Within r2SCAN, V$_3$Ni$_4$P$_4$ (Pm) is found to have a volume scaling exponent of the magnetic moment of 2.72 and a bulk modulus (K) of 181 GPa.